Calculated properties

At the r2SCAN meta-GGA level, ScZn11Ga (C2/m) shows an energy above hull of 26 meV/atom, a cohesive energy of 1.91 eV/atom, a states at Fermi level of 0.23 per eV per atom, an unenhanced Sommerfeld coefficient of 6.9 mJ/(mol K²) and a density of 7.15 g/cm³.